Computed values

ordered BiSeI0.5Br0.5 (Pm, No. 6) was studied in DFT-LDA, where its volume of the conventional unit cell (6 atoms) equals 190.5 Å³.
Within DFT (PBEsol), WNbCN (Pm, No. 6) is found to have a cell volume V of 84.03 Å³ and a number of formula units Z of 2.
Within r2SCAN+SOC, InZnSc2 (Fm-3m, No. 225) is found to have a unit cell volume (16 atoms) of 327.5 Å³.
Au3Co3Mn2 (Pmmm, No. 47) was studied in SOGGA11, where its cell volume (Z = 1) equals 115.4 Å³.
Within DFT (r2SCAN), TaV2Nb2Si10 (I4/mmm) is found to have a conventional cell volume of 414.1 Å³ and a number of formula units Z of 2.
Within r2SCAN+D3(BJ), HfTe2 (C2/m) is found to have a unit cell volume (Z = 2) of 185.0 Å³.
Within DFT-LDA, CuMo (P63/mmc, No. 194) is found to have a volume of the unit cell (4 atoms) of 57.83 Å³ and a volume per atom of 14.46 Å³.
AlVB (Cmcm, No. 63) was studied in optPBE-vdW, where its unit-cell volume (12 atoms) equals 133.0 Å³ and its volume per atom equals 11.08 Å³.
Within r2SCAN+rVV10, alpha-Nb3Br8 is found to have a volume of the unit cell (Z = 2) of 567.4 Å³ and a volume per atom of 25.79 Å³.
Within r2SCAN+rVV10, Nd2MgZnAs2O2 (P-4m2) is found to have a conventional cell volume (8 atoms) of 150.2 Å³.
HfSeTe (P21/m) was studied in r2SCAN+D3(BJ), where its unit cell volume equals 170.8 Å³ and its number of formula units Z equals 2.
Within EAM (force field), Mo3W (Fm-3m, No. 225) is found to have a cell volume V of 252.1 Å³ and a number of formula units Z of 4.
Co12Zr2P7 (P-6, No. 174) was studied in DFT (r2SCAN), where its volume of the conventional unit cell (21 atoms) equals 239.8 Å³.
orthorhombic tridymite (SiO2) (C2221, No. 20) was studied in DFT (PBE), where its conventional cell volume equals 377.2 Å³, its number of formula units Z equals 8 and its volume per atom equals 15.72 Å³.
SnVSrBaO6 (P3m1, No. 156) was studied in DFT (PBE), where its unit cell volume equals 156.8 Å³ and its number of atoms in the cell equals 10.
AgCdInS3 (Cc) was studied in DFT (r2SCAN), where its volume of the conventional unit cell (24 atoms) equals 599.3 Å³.